DFT results

Calculations on KYS<sub>2</sub> [R-3m, No. 166] with rVV10 yield an average electron effective mass of 0.56 mₑ.
With GFN1-xTB (tight binding), we obtain for B3 AlAs (+1.5% equibiaxial strain in (110)) a strain energy of 3.595 meV atom⁻¹ and an avg. in-plane stress (+ = tension) of 1.766 GPa.